When the BiScO3–Sr0.5Pb0.5SnO3 heterointerface (substrate: BiScO3(001)) is calculated with a dielectric-dependent hybrid + SOC (remark: this method failed a lab check: barrier for electrons), the conduction band offset (Sr0.5Pb0.5SnO3 relative to BiScO3) is -0.397 eV.
We ran HSE06 + SOC on the InAlP (In content 81.25%)–InGaP (In content 68.75%) heterointerface (substrate: In0.8125Al0.1875P(110)) and found that its conduction band offset (In0.6875Ga0.3125P relative to In0.8125Al0.1875P) is -0.207 eV, its valence band offset (In0.8125Al0.1875P relative to In0.6875Ga0.3125P) is -0.145 eV, its calculated band gap of In0.8125Al0.1875P is 1.822 eV and its calculated band gap of In0.6875Ga0.3125P is 1.470 eV.
We ran HSE06 + SOC on the In0.5625Al0.4375As0.75Sb0.25–In0.375Ga0.625As0.5Sb0.5 heterointerface (substrate: InAs(110)) and found that its conduction band offset (In0.375Ga0.625As0.5Sb0.5 relative to In0.5625Al0.4375As0.75Sb0.25) is -0.203 eV, its valence band offset (In0.5625Al0.4375As0.75Sb0.25 relative to In0.375Ga0.625As0.5Sb0.5) is -0.344 eV, its calculated band gap of In0.5625Al0.4375As0.75Sb0.25 is 0.801 eV and its calculated band gap of In0.375Ga0.625As0.5Sb0.5 is 0.254 eV.
We ran a dielectric-dependent hybrid + SOC on the BaTiO3–AgNbO3 heterointerface (substrate: Y0.5Bi0.5ScO3(001)) (remark: this method failed a lab check: barrier for electrons) and found that its conduction band offset (AgNbO3 relative to BaTiO3) is -0.384 eV.